Calculations on PaNaRb2Te4 (P2/m, monoclinic) with r²SCAN with spin–orbit coupling yield a hole-band spin splitting of 0.00 meV, a coefficient α of the SOC-induced valence-band spin splitting of 0.00 eV Å, a conduction-band spin splitting of 0.00 meV and a spin-splitting coefficient α_CB of 0.00 eV Å. Calculations on AlPbKCl6 (P312, trigonal) with r²SCAN with spin–orbit coupling yield a hole-band spin splitting of 30 meV, a conduction-band spin splitting of 0.00 meV and a spin-splitting coefficient α_CB of 0.08 eV Å. With r²SCAN with spin–orbit coupling, we obtain for ThAg2Na2S4 (C2/m, monoclinic) a hole-band spin splitting of 0.00 meV, a coefficient α of the SOC-induced valence-band spin splitting of 0.00 eV Å, a conduction-band spin splitting of 0.00 meV and a spin-splitting coefficient α_CB of 0.00 eV Å. Calculations on PdPb2O6 (Pnnm, orthorhombic) with r²SCAN with spin–orbit coupling yield a hole-band spin splitting of 0.00 meV, a coefficient α of the SOC-induced valence-band spin splitting of 0.00 eV Å, a conduction-band spin splitting of 0.00 meV and a spin-splitting coefficient α_CB of 0.00 eV Å.